Pd(111)–MgF2(110) interface by r2SCAN+rVV10 => equilibrium interface separation deq 2.18 Å
Bi(0001)–Zr-terminated CaZrO3(010) interface by r2SCAN+rVV10 => equilibrium interface separation deq 2.74 Å
Fe(110)–KCl(001) interface by r2SCAN+rVV10 => equilibrium interface separation deq 2.41 Å
Ag(111)–Y2SiO5(001) interface by r2SCAN+rVV10 => equilibrium interface separation deq 2.39 Å
Ti(0001)–KCl(001) interface by r2SCAN+rVV10 => equilibrium interface separation deq 2.00 Å
NiAl(110)–YF3(010) interface by r2SCAN+rVV10 => equilibrium interface separation deq 2.54 Å
NiAl(110)–graphite-structured C(0001) interface by r2SCAN+rVV10 => equilibrium interface separation deq 3.71 Å
Cu(111)–ZnWO4(010) interface by r2SCAN+rVV10 => equilibrium interface separation deq 2.10 Å
Cu(001)–SnO2(100) interface by r2SCAN+rVV10 => equilibrium interface separation deq 1.21 Å
In(101) on LiTaO3(11−20) (lithium niobate structure) by r2SCAN+rVV10 => equilibrium interface separation deq 2.22 Å
Co(0001)–MoN-terminated MoN(11−20) interface by r2SCAN+rVV10 => equilibrium interface separation deq 1.92 Å
Ti(0001)–Sr-terminated SrSnO3(010) interface by r2SCAN+rVV10 => equilibrium interface separation deq 2.35 Å